Computed values

According to r2SCAN+U, orthorhombic In₂PdEu (Cmcm, no. 63) has a total-energy difference between valence configurations (trivalent minus divalent) of 0.85 eV per ion and a volume reduction of the trivalent state relative to the divalent state of 6.1 %.

At the r2SCAN+U level, tetragonal Eu₂Sr₂Sb₂O (I4/mmm, no. 139) shows a total-energy difference between valence configurations (trivalent minus divalent) of 1.23 eV per ion and a volume reduction of the trivalent state relative to the divalent state of 5.5 %.

At the r2SCAN+U level, tetragonal AlZnYbH (P4/nmm, no. 129) shows a total-energy difference between valence configurations (trivalent minus divalent) of 0.03 eV per ion and a volume reduction of the trivalent state relative to the divalent state of 9.2 %.